Calculated properties

* monoclinic MgPTe3 in C2/m, No. 12, at 300 K: r2SCAN+rVV10 phonon thermal conductivity along the a axis 3.0 W/m·K, lattice thermal conductivity along the b axis 2.9 W/m·K, lattice part of the thermal conductivity along c 0.78 W/m·K
* ScCuZn2 in Cmcm: r2SCAN meta-GGA EFG V_zz (Sc) 1.86 ×10²¹ V/m², scandium electric field gradient (EFG) asymmetry parameter 0.11, modulus of the scandium nuclear quadrupole coupling e²Qq/h 9.87 MHz, highest-frequency Sc NQR line 2.11 MHz, EFG V_zz (Cu) 4.09 ×10²¹ V/m², copper electric field gradient (EFG) asymmetry parameter 0.32
* orthorhombic MnCr2WO8 in Cmmm, No. 65: HSE06 hybrid DFT theoretical minimum direct energy gap 1.71 eV, theoretical band gap in the presence of spin-orbit coupling 1.68 eV
* tetragonal ErCu4Al8 in I4/mmm, No. 139: r2SCAN meta-GGA plasma energy ħω_p 4.50 eV, rms electron group velocity at E_F 6.82 ×10⁵ m/s, resistivity–mean free path product (ρλ) 17.4 ×10⁻¹⁶ Ω m², min. plasma freq. 4.44 eV, maximum plasma energy ħω_p 4.61 eV, ρλ product along the best axis 16.3 ×10⁻¹⁶ Ω m²